DFT results

Within HSE, Mo on V's site in Mg2V2O7 [P-1] (site 2i at 0.46 0.15 0.36) (remark: further charges may be stable) is found to have a (+/0) charge transition level above the VBM of 2.81 eV and a (+/0) charge transition level below the CBM of 1.66 eV.
Within r2SCAN+rVV10 with HSE06 band edges, Sb vacancy in kermesite (Sb2OS2) [P-1] (site 2i at 0.33 0.85 0.59) (remark: further charges may be stable) is found to have a (+/3−) charge transition level above the VBM of 1.07 eV and a (+/3−) charge transition level below the CBM of 0.88 eV.
Within PBE0, an oxygen divacancy (V_O–V_O) in rutile GeO2 [P4_2/mnm] (remark: v_O–v_O(+4) may not be converged) is found to have a (4+/2+) charge transition level above the VBM of 1.78 eV.
Oxygen-site fluorine (F_O) in hexagonal BaAl2O4 [P6_3] (Wyckoff 6c, x = -0.0, y = 0.82, z = 0.73) was studied in r2SCAN with HSE06 band edges, where its (+/−) charge transition level above the VBM equals 4.93 eV and its (+/−) charge transition level below the CBM equals 0.88 eV.
Within HSE, aluminum-site iron (Fe_Al) in La3AlO6 (lanthanum aluminum oxide) [Cmc2_1] is found to have a (−/2−) charge transition level above the VBM of 5.08 eV and a (−/2−) charge transition level below the CBM of 0.72 eV.
Within PBE0, a pair made of oxygen-site fluorine and aluminum-site gallium (F_O–Ga_Al) in theta-Al2O3 is found to have a (+/−) charge transition level above the VBM of 5.58 eV.
Within DD-RSH-CAM, a sodium interstitial (Na_i) in cubic Na2S is found to have a (+/0) charge transition level above the VBM of 4.83 eV and a (+/0) charge transition level below the CBM of 0.11 eV.
A gallium vacancy (V_Ga) in luzonite-type Ga0.75Al0.25As was studied in r2SCAN with HSE06 band edges (remark: further charges may be stable), where its (2−/3−) charge transition level above the VBM equals 0.98 eV and its (2−/3−) charge transition level below the CBM equals 0.68 eV.
Within r2SCAN with HSE06 band edges, substitutional palladium (Pd_C) in diamond (C) is found to have a (2+/+) charge transition level above the VBM of 1.19 eV, a (2+/+) charge transition level below the CBM of 4.11 eV, a (+/0) charge transition level above the VBM of 2.47 eV, a (+/0) charge transition level below the CBM of 2.83 eV, a (0/−) charge transition level above the VBM of 3.76 eV and a (0/−) charge transition level below the CBM of 1.54 eV.
A silicon interstitial (Si_i) in Al4SiO8 [C2/m] was studied in DD-RSH-CAM, where its (−/2−) charge transition level above the VBM equals 8.55 eV and its (−/2−) charge transition level below the CBM equals 0.34 eV.
A sulfur interstitial (S_i) in I-Cu2WS4 [I-42m] was studied in HSE, where its (+/0) charge transition level above the VBM equals 0.23 eV and its (+/0) charge transition level below the CBM equals 2.10 eV.
Within r²SCAN, a pair made of gallium-site beryllium and oxygen-site chlorine (Be_Ga–Cl_O) in β-Ga2O3 [C2/m] is found to have a (2+/+) charge transition level above the VBM of -0.88 eV and a (+/0) charge transition level above the VBM of -0.07 eV.